Computed values

At the DFT (r2SCAN) level, Na2Ba9Ni4O18 [P321] shows a volume of the conventional unit cell of 986.0 Å³, a number of atoms in the cell of 66 and a volume per atom of 14.94 Å³. According to r²SCAN+rVV10, Ag2FeCl4 [Cmmm] has a volume of the conventional unit cell (14 atoms) of 317.7 Å³. At the DFT (r2SCAN) level, Hf3Ti2TaN6 [P-6m2] shows a volume of the conventional unit cell (12 atoms) of 129.0 Å³. At the BEEF-vdW level, CaLaRhPt [Amm2] shows a volume of the conventional unit cell (8 atoms) of 193.3 Å³ and a volume per atom of 24.17 Å³.